First-principles data

compound & space group & method & formation energy of a 5 nm nanoparticle from MLIP-relaxed slabs (no DFT relaxation) [eV atom⁻¹] \\
\hline
AuZrTe$_5$ & Cmcm & r2SCAN+rVV10, with faces that a learned potential relaxed and DFT didn't & -0.392 \\
Ni$_3$SnTe$_2$ & P6$_3$/mmc & r2SCAN, with faces that a learned potential relaxed and DFT didn't & -0.066 \\